| Compound | Symmetry | Theory | Result |
|---|---|---|---|
| LaFeSi2 | C2/m, #12 | PET-OMat-S (machine-learned potential) | conventional cell volume (Z = 2) 145.6 Å³ |
| Np3Ni8Zn | R3m | DFT-r2SCAN | conventional cell volume (hexagonal axes, 36 atoms) 512.6 Å³ |
| bismuth tribromide (BiBr3) | P6_322, #182 | DFT (LDA) | cell volume (8 atoms) 253.4 Å³; volume per atom 31.68 Å³ |
| TiNb | Cmmm, #65 | SevenNet-0 (machine-learned potential) | volume of the conventional unit cell 70.76 Å³; number of atoms in the cell 4 |